Simulation summary

According to r2SCAN meta-GGA, intermetallic Y₂Ni₂Ga (space group Immm) has an electrical resistivity along the a axis at room temperature of 18 μΩ cm, a ρ (I ∥ b) at room temperature of 65 μΩ cm and a resistivity parallel to c at room temperature of 35 μΩ cm.
According to r2SCAN meta-GGA, intermetallic AgGaSn₃ (space group C2/m) has a width of the photon-energy range with hyperbolic dispersion of 0.00 eV and an absorptive part ε2 of the interband dielectric function averaged from 800 to 2500 nm of 68.
According to r2SCAN+U, the titanium tantalum oxide TiTaO₄ (space group I4₁md) (at 300 K) has a phonon thermal conductivity along the a axis of 10 W/(m·K), a b-direction phonon thermal conductivity kph of 10 W/(m·K) and a LTC along the c-axis of 9.1 W/(m·K).
At the HSE06 hybrid DFT level, the sodium aluminum bromide Na₂AlBr₅ (space group Cmcm) shows a calculated direct gap Eg^dir of 4.11 eV and a calculated fundamental gap including spin–orbit effects of 4.05 eV.
According to r2SCAN meta-GGA, Fe substituting for Co (site 6 of 7) in Ru2Co7Cu7 (space group P3m1) (4.76% Fe) has a unit-cell parameter a of 2.548 Å, a unit-cell parameter c of 33.13 Å, an avg. dopant–NN distance (12 neighbors) of 2.555 Å and a per-atom volume change ΔV/V0 of 0.315 %.
At the r2SCAN meta-GGA level, the hafnium silicide Hf₃Si₂ (space group P4/mbm) shows a resistivity × MFP, worst axis of 17.5 ×10⁻¹⁶ Ω m².
According to r2SCAN+rVV10, ordered Mg₀.₅Zn₀.₅Te (space group Pmn2₁) has an energy above hull (E_hull) of 21 meV/atom, an E_coh per atom of 2.89 eV/atom, a mass per unit volume of 4.67 g/cm3 and a formation enthalpy with spin-orbit coupling of -0.751 eV/atom.
According to r2SCAN meta-GGA, intermetallic Sc₃PtAg₂ (space group P4/mmm) has an imaginary part of the dielectric constant due to interband transitions at 0.5 eV of 50, an imaginary part of the dielectric constant due to interband transitions at 0.75 eV of 18, an imaginary part of the dielectric constant due to interband transitions at 1 eV of 12, an imaginary part of the dielectric constant due to interband transitions at 1.25 eV of 7.5, an imaginary part of the dielectric constant due to interband transitions at 1.5 eV of 6.4 and an imaginary part of the dielectric constant due to interband transitions at 2 eV of 6.1.
At the r2SCAN meta-GGA level, the scandium silver sulfide Sc₂AgS (space group Cmcm) shows a DOS at EF of 0.51 per eV per atom.
At the r2SCAN+rVV10 level, ordered GeSe₀.₇₅S₀.₂₅ (space group Pmn2₁) shows a ΔEf of -0.18 eV/atom.
According to r2SCAN meta-GGA, GaRbAs₂O₇ (space group P1̄) has an arsenic 4s occupation number per atom of 0.6, a barycentre of the filled part of the As 4s band referenced to the valence band edge Ev of -8.56 eV, an arsenic 4p occupation number per atom of 1.2, a barycentre of the filled part of the As 4p band referenced to the valence band edge Ev of -4.56 eV, an oxygen 2p occupation number per atom of 5.0 and a barycentre of the filled part of the O 2p band referenced to the valence band edge Ev of -2.16 eV.
At the DD-RSH-CAM level, UCs₂O₂Cl₄ (space group C2/m) (+2.25% biaxial strain in the (001) plane) shows a calculated band gap Eg of 7.13 eV.
According to r2SCAN+rVV10, the bismuth scandium selenide BiScSe₂ (space group R3̄m) has an imaginary part of the dielectric constant due to interband transitions at 3 eV of 13 and an imaginary part of the dielectric constant due to interband transitions at 5 eV of 6.9.
At the Stillinger-Weber (force field) level, ordered Hg₀.₂Zn₀.₈Se₀.₄Te₀.₆ (space group R3m) (-2.4% uniaxial strain along [11-20]) shows a min. optical phonon freq. at Γ (imag. as negative) of 29.20 cm-1.
At the PET-OMat-S (machine-learned potential) level, the niobium nickel silicide NbNi₂Si₂ (space group I4/mmm) (remark: without LO-TO splitting) shows a highest phonon wavenumber at q = 0 (without LO–TO splitting) of 535 cm-1.
According to r2SCAN+DMFT at 600 K with a fixed double counting, paramagnetic, intermetallic Nb₄V₃Mn₁₁ (space group P4/mmm) has a DMFT-calculated electronic gap of the paramagnet of 0.0 eV, a largest single-axis instantaneous local moment from dynamical mean-field theory of 2.98 μB and a maximum persistent local moment μ_loc (one Cartesian component, paramagnetic DMFT) of 2.39 μB.
According to r2SCAN+U+rVV10 shifted to the HSE06 gap, the francium nickel bromide Fr₂NiBr₅ (space group I4mm) has a calculated onset–gap separation (E_onset − E_gap) of 0.18 eV, a lowest photon energy with direct absorption coefficient α_dir ≥ 10 μm⁻¹ of 1.12 eV, an α_direct at λ = 589 nm of 1.8 per μm and an ideal PCE at 0.5 μm absorber thickness (direct transitions only) of 22.4 %.
According to r2SCAN meta-GGA, Ir₄La₂Ge₃Sb (space group P4̄m2) has a Sb 5p partial density of states at the Fermi level per eV per Sb atom of 0.18.
According to r2SCAN meta-GGA, intermetallic Mg₄Ag₃Ga (space group P4/mmm) has a rigidity modulus of 26.6 GPa, an E of 70.4 GPa, a transverse contraction ratio of 0.32, a mass per unit volume of 5.61 g/cm3, an inverse volume compressibility of 66.3 GPa and a universal anisotropy of 4.2.
At the r2SCAN meta-GGA level, intermetallic ScNiCuSn (space group F4̄3m) shows a DOS at EF of 0.38 per eV per atom.
At the HSE06 hybrid DFT level, the cesium indium chloride Cs₃In₂Cl₇ (space group I4/mmm) shows a calculated fundamental gap including spin–orbit effects of 0.00 eV.
According to r2SCAN+U and HSE06, the magnesium vanadium oxide MgV₄O₁₀ (space group P1̄) has an ε(0) of 7.9.
According to r2SCAN + spin-orbit coupling, free holes in strontium cadmium uranium oxide Sr₂CdUO₆ (space group P2₁/c) has a S (900 K, doping 1e+18 cm⁻³) of 795 uV/K, a S (900 K, doping 1e+19 cm⁻³) of 596 uV/K, a S (900 K, doping 1e+20 cm⁻³) of 398 uV/K and a S (900 K, doping 1e+21 cm⁻³) of 201 uV/K.
At the HSE06 hybrid DFT level, the rubidium hafnium nitride RbHf₂N₃ (space group I4/mmm) shows a calculated direct gap Eg^dir of 2.39 eV and a calculated fundamental gap including spin–orbit effects of 2.28 eV.
According to r2SCAN meta-GGA, the iron tin antimonide Fe₂SnSb₂ (space group C2/c) has a paramagnetic Curie–Weiss temperature of 329 K.
According to r2SCAN meta-GGA, the scandium aluminum oxide ScAlO₃ (space group P2₁/m) has a strongest infrared line wavenumber of 497 cm-1, an integrated intensity of the strongest infrared absorption band of 995 km/mol, an infrared intensity sum of 4395 km/mol and a highest polar LO phonon frequency of 905 cm-1.
According to MS0, the niobium rhodium germanide NbRhGe (space group F4̄3m) (+0.5% uniaxial strain along [110]) has a ΔE vs. the undeformed cell of 0.279 meV/atom and a σ_uniaxial (tensile > 0) of 1.051 GPa.
At the r2SCAN meta-GGA level, ordered TiI₂.₅Br₀.₅ (space group Amm2) shows a calculated band gap Eg of 0.47 eV.
At the r2SCAN meta-GGA level, intermetallic TiTaAu (space group P4/nmm) shows an imaginary part of the dielectric constant due to interband transitions at 0.5 eV of 39, an imaginary part of the dielectric constant due to interband transitions at 0.75 eV of 27, an imaginary part of the dielectric constant due to interband transitions at 1 eV of 25, an imaginary part of the dielectric constant due to interband transitions at 1.25 eV of 28, an imaginary part of the dielectric constant due to interband transitions at 1.5 eV of 26 and an imaginary part of the dielectric constant due to interband transitions at 2 eV of 28.
According to r2SCAN+D3(BJ), a Ca_Mg center in magnesium vanadium oxide MgV₂O₄ (space group I4₁/amd) (1 in 4) (remark: not the ground state) has a substitutional energy of -0.22 eV.
At the r2SCAN+rVV10 and r2SCAN level, Ba₄RbSb₃O (space group I4/mcm) shows a hole Fröhlich parameter αh of 1.95, an E_bind of the hole polaron of 38 meV and a polaron mass for holes of 1.2 mₑ.
According to r2SCAN+U, CoCrV4O12 (space group P1) has an electron DOS mass mde of 6.8 mₑ, a NC (300 K) of 4.5e+20 cm⁻³, a gap to the next-higher conduction band in the same spin channel of 0.15 eV, an opposite-spin CB edge relative to the overall CB minimum of 0.13 eV, a hole effective mass of 3.7 mₑ and a hole DOS mass mdh of 2.9 mₑ.